Simulation summary

According to r2SCAN+rVV10, ErCsS2 [R-3m, no. 166] has a vibrational free energy (50 K) of 28 meV/atom, a vibrational free energy (100 K) of 23 meV/atom, a vibrational free energy (200 K) of 0.0 meV/atom, a vibrational free energy (298 K) of -33 meV/atom, a vibrational free energy (600 K) of -179 meV/atom and a vibrational free energy (1000 K) of -432 meV/atom.